Simulation summary

Crystal, Symmetry, Theory, Energy relative to the P4/nmm structure [meV/atom]
CuPt-ordered In2AsSb, R3m, SevenNet-0 (machine-learned potential), -145.2